LDA run on CoWP2 (P63/mmc), (11-20) surface, 4.9 Å film finished: surface energy = 2.72 J/m²
vdW-DF3-opt2 run on trigonal PbCdSnTe3 (P3m1, trigonal), +1.2% biaxial strain in the (0001) plane finished: density of states within about 0.2 eV of the Fermi level = 0.082 states/eV per atom, energy relative to the unstrained cell = 1.201 meV/atom, mean in-plane stress, positive in tension = 0.690 GPa
MACE-MPA-0 (machine-learned potential) run on hexagonal LaNiCd (P-62m, hexagonal) finished: volume = 22.6 Å³ per atom
PBEsol+DMFT run on cubic HfFe4Co (F-43m, cubic) finished: largest lasting moment of a d shell in the paramagnet = 1.324 μB, largest instantaneous moment of a d shell = 2.151 μB, mass enhancement of the quasiparticles = 3.247
r2SCAN run on tetragonal Pb2EuAtF5 (P4/nmm, tetragonal) finished: magnetic moment = 0.78 μB per atom
r2SCAN run on Hf3Be2C4 (C2/c) finished: density = 10.07 g/cm³, energy above competing phases = 382 meV/atom, cohesive energy = 6.81 eV/atom, states at Fermi level = 0.01 per eV per atom
r2SCAN run on rhombohedral LaNiPtAl (R3m, rhombohedral) finished: formation energy = -0.86 eV per atom
r2SCAN run on Ca4SiN4 (P21/c) finished: formation energy = -1.26 eV per atom
r²SCAN+rVV10 run on NaAcTe2 (R-3m) finished: volume = 36.3 Å³ per atom
r2SCAN run on orthorhombic Y11Pt4Al9 (Cmmm, orthorhombic) finished: volume = 22.6 Å³ per atom
r2SCAN run on tetragonal MgNiIn4 (I4/mcm, tetragonal) finished: field gradient Vzz (Mg) = -1.72 ×10²¹ V/m², field gradient's asymmetry (Mg) = 0.00, quadrupole coupling size (Mg) = 8.30 MHz, highest NQR line (Mg) = 2.49 MHz, field gradient Vzz (In) = -6.41 ×10²¹ V/m², field gradient's asymmetry (In) = 0.90
r²SCAN+rVV10 run on ZnIn2Se4 (Fd-3m) finished: energy above hull = 27 meV/atom, cohesive energy = 3.25 eV/atom, density = 5.90 g/cm³; vs experiment: ZnIn2Se4 (defect chalcopyrite, I-4): density 5.44 g/cm³
r²SCAN+rVV10 run on non-crystalline Te68Si25Sb7 (remark: a learned potential made the glass) finished: density = 4.72 g/cm³
r²SCAN+rVV10 run on monoclinic C2H10F10N2Np2 (C2/c, monoclinic) finished: bulk over shear modulus = 2.46, longitudinal sound speed = 4.27 km/s, transverse sound speed = 2.20 km/s, mean sound speed = 2.46 km/s, Debye temperature = 349 K, minimum lattice thermal conductivity = 1.1 W/(m K)
r²SCAN+rVV10 run on CdI3 (C2) finished: elastic constant (C46) = -1.0 GPa
r²SCAN+rVV10 run on Ba2FeAs2 (Ibam) finished: electrons per atom (filled shells, As 4p) = 4.7, band centre from the Fermi level (filled shells, As 4p) = -2.38 eV
PBEsol run on Mg2NiAl3 (P63/mmc) finished: lowest optical phonon at the zone centre (negative if imaginary) = 115.2 cm⁻¹, resistivity from phonons at 300 K (in the basal plane) = 10.37 μΩ cm, resistivity from phonons at 300 K (along c) = 14.94 μΩ cm, electron-phonon coupling constant λ = 0.295, electrons' mean free path at 300 K = 13.08 nm
r2SCAN run on tetragonal HfTa2Pd9 (I4/mmm, tetragonal) finished: interband ε2 (0.5 eV) = 10, interband ε2 (0.75 eV) = 7.9, interband ε2 (1 eV) = 13, interband ε2 (1.25 eV) = 19, interband ε2 (1.5 eV) = 20, interband ε2 (2 eV) = 22
HSE06 run on monoclinic MgZn2Se3 (Cc, monoclinic), (010) face, outermost layer MgZnSe2, subsurface Zn2Se2, from the bulk band edges finished: surface ionization energy = 6.43 eV
r2SCAN run on cubic Rb2GeF6 (Fm-3m), (551) surface finished: surface energy = 0.19 J/m²
r2SCAN run on tetragonal ZnGaAl5 (P4/mmm, tetragonal) finished: plasma frequency = 9.51 eV, rms Fermi velocity = 12.5 ×10⁵ m/s, resistivity times mean free path = 7.17 ×10⁻¹⁶ Ω m², lowest plasma frequency = 8.71 eV, highest plasma frequency = 9.89 eV, resistivity times mean free path along best axis = 6.71 ×10⁻¹⁶ Ω m²
r2SCAN run on orthorhombic Na3PS4 (sodium tetrathiophosphate) (Pmn2_1, orthorhombic) (remark: doubtful) finished: hole mass (harmonic mean over directions) = 3.005 m_e
r²SCAN+U run on monoclinic Dy2NiMnO6 (P2_1/c, monoclinic), at 300 K finished: median free path (heat carriers) = 72 nm, median speed (heat carriers) = 3.0 km/s, median lifetime (heat carriers) = 19 ps
r2SCAN run on monoclinic K2Mo3Se18 (P2_1, monoclinic), (100) face (remark: on (100), N next to K and Se, H to Se) finished: energy of NH3's fragments side by side in r2SCAN = 1.74 eV
r²SCAN shifted to the HSE06 gap run on Mg2Sn3O8 (C2/m) finished: onset of direct absorption at 1 per μm = 4.41 eV, computed onset above band gap = 0.24 eV, onset of direct absorption at 10 per μm = 5.34 eV, direct absorption at 589 nm = 0.00 per μm, efficiency of an ideal solar cell 0.5 μm thick by direct absorption = 0.0 %
r²SCAN+U run on tetragonal GaCrVO6 (P4_2nm, tetragonal) finished: effective density of valence states at 300 K = 4.7e+19 per cm³, distance to the next valence band of its spin = 0.00 eV, distance to the valence top of the other spin = 0.35 eV
HSE06 run on Li2HfN2 (P-3m1) finished: computed band gap = 2.94 eV
r2SCAN run on MoPdNi2Ge2 (P4mm), +3.6% shear strain between [110] and [001] finished: mean distance to the nearest neighbour = 2.417 Å, shortest distance from Ge to its first shell of neighbours = 2.364 Å, longest distance from Ge to its first shell of neighbours = 2.652 Å
r2SCAN run on B2 NiZn finished: shear modulus = 56 GPa, Young's modulus = 151 GPa
r²SCAN+rVV10 run on monoclinic K2NaBiBr6 (P2_1/c, monoclinic) finished: electrons per atom (filled shells, K 3p) = 6.0, band centre from the valence band top (filled shells, K 3p) = -11.84 eV, electrons per atom (filled shells, Bi 6s) = 2.0, band centre from the valence band top (filled shells, Bi 6s) = -9.07 eV, electrons per atom (filled shells, Bi 6p) = 2.0, electrons per atom (filled shells, Br 4p) = 5.6
r2SCAN run on Ni3Cu (Pnma) finished: field gradient Vzz (Cu) = 0.34 ×10²¹ V/m², field gradient's asymmetry (Cu) = 0.01, quadrupole coupling size (Cu) = 1.83 MHz, highest NQR line (Cu) = 0.913 MHz
r²SCAN+rVV10 run on tetragonal Th5PSe4 (I4/mmm, tetragonal) finished: field gradient Vzz (P) = -1.02 ×10²¹ V/m², field gradient's asymmetry (P) = 0.00